Calculated properties

crystal; symmetry; case; theory; remark; result; measured
Pu3Co; Cmcm; -; r²SCAN; -; "elastic constant (C44) 16.2 GPa; elastic constant (C55) 25.7 GPa; elastic constant (C66) 28.3 GPa"; -
YMg6Zn6; Immm, #71; -; r²SCAN; -; "reflectance (450 nm) 75 %; reflectance (550 nm) 76 %; reflectance (633 nm) 76 %; reflectance (650 nm) 76 %"; -
Rb2NpCl8; C2/m; -; r²SCAN+U; -; "mean Bader charge (Rb) 0.90 e; mean Bader charge (Np) 2.37 e; mean Bader charge (Cl) -0.52 e"; -
YSc4As5; Immm, #71; -; r²SCAN; -; "interband ε2 (0.5 eV) 2.9; interband ε2 (0.75 eV) 0.52; interband ε2 (1 eV) 3.7; interband ε2 (1.25 eV) 15; interband ε2 (1.5 eV) 16; interband ε2 (2 eV) 14"; -
BaAgGa2Al; I-4m2, #119; -; r²SCAN; -; "field gradient Vzz (Ba) 3.11 ×10²¹ V/m²; field gradient's asymmetry (Ba) 0.00; quadrupole coupling size (Ba) 17.7 MHz; highest NQR line (Ba) 8.87 MHz; field gradient Vzz (Ag) -1.75 ×10²¹ V/m²; field gradient's asymmetry (Ag) 0.00"; -
Li4Ba3Sb4; Immm, #71; -; HSE06 with spin–orbit coupling; -; "undoped conductivity over relaxation time (c, 300 K) 0.092 ×10¹⁸ per Ω m s; undoped conductivity over relaxation time (c, 600 K) 0.53 ×10¹⁸ per Ω m s; undoped conductivity over relaxation time (c, 900 K) 1.3 ×10¹⁸ per Ω m s"; -
SnPbBe2SeTe3; Pm, #6; -; GGA-PBEsol; -; computed band gap 0.00 eV; -
Sr3Al2P4; C2/c, #15; -; r²SCAN; -; "electronic permittivity 7.29; ionic permittivity 7.63; refractive index 2.70; birefringence 0.119; reflectance below the gap 0.211; electronic polarisability 36.3 Å³ per formula unit"; -
Ge7Si7C2; P1; N substituting for C (next to 4 Si), 1 in 4; r²SCAN; -; "lattice constant a 3.811 Å; lattice constant b 6.404 Å; lattice constant c 12.21 Å; mean distance from the doped site to its 4 nearest neighbours 2.113 Å; change in volume per atom -0.300 %"; -
Fr2Fe2Cl7; Cm, #8; -; r²SCAN+U+rVV10; -; formation energy -1.51 eV/atom; -
In3AsTe3; Cm, #8; absolute temperature 600 K; r²SCAN+rVV10; -; "frequency below which heat is carried (50%) 33 cm-1; frequency below which heat is carried (90%) 60 cm-1"; -
Tl3YPu2Se6; C2/m; -; r²SCAN+rVV10; -; "hole mass (along b) 19 m_e; hole mass (at 5° from the normal to the bc plane) 19 m_e"; -
AgCd2BO4; I-42m; -; PET-OMat-S (machine-learned potential); -; lowest optical phonon at the zone centre (negative if imaginary) 59.12 cm⁻¹; -
TlLa5Se8; I-4; -; r²SCAN+rVV10; -; "energy above hull 0.0 meV/atom; cohesive energy 5.38 eV/atom; density 6.69 g/cm³; formation energy with spin-orbit coupling -2.153 eV/atom"; TlLa5Se8 (Th3P4 type, I-43d): density = 6.64 g/cm³ (X-ray)
C6H4ClIO; P2_1/c, #14; -; r²SCAN+rVV10 shifted to the HSE06 gap; -; "refractive index at 589 nm (along b) 1.74; refractive index at 589 nm (at 35° from a) 1.89; refractive index at 589 nm (at 17° from c) 2.09"; -
BaSr2Cu2; P4/mbm, #127; -; r²SCAN; -; "shear modulus 12.1 GPa; Young's modulus 30.5 GPa; Poisson ratio 0.26; density 4.41 g/cm³; hydrostatic bulk modulus 21.4 GPa; universal anisotropy index 0.07"; -
Zn2PaI8; C2/m; -; r²SCAN+rVV10; -; sizes of spin moments (with spin-orbit coupling, Pa) 0.94 μB; -
Zr2Cu; I4/mmm, #139; -; r²SCAN; -; net magnetic moment 0.00 μB/atom; -
TiTaP2; P-3m1; -; r²SCAN; -; "elastic constant (C11) 237 GPa; elastic constant (C12) 74.8 GPa; elastic constant (C13) 164 GPa; elastic constant (C33) 290 GPa; elastic constant (C44) 179 GPa; elastic constant (C14) 5.3 GPa"; -
Y2Zn2Ga; Cmmm, #65; -; r²SCAN; -; volume 21.0 Å³/atom; -
CaScHf2N4; Imma; -; DFT-LDA; doubtful: it includes the strain energy of another functional's geometry; formation energy -2.38 eV/atom; -
KNa2P; Pmmn; +1.5% biaxial strain in the (001) plane, other dimensions held; DFT-LDA; -; computed smallest direct gap 0.150 eV; -
CaMn2AsN; Cmcm, #63; -; r²SCAN; -; "energy above hull 5 meV/atom; cohesive energy 4.11 eV/atom; density 4.98 g/cm³"; -
BaPdCu; P-6m2, #187; -; r²SCAN; -; formation energy -0.33 eV/atom; -